compound, space group, functional, mean separation ⟨d⟩ between carbon and its 4 closest neighbors [angstrom]
SnC (tin carbide), No. 12, DFT-r2SCAN, 1.992